First-principles data

CrMn<sub>2</sub>SbN (P4/mmm, tetragonal); DFT (r2SCAN); avg. Bader charge (Cr): 0.95 e; avg. Bader charge (Mn): 0.93 e; avg. Bader charge (Sb): -1.09 e; avg. Bader charge (N): -1.72 e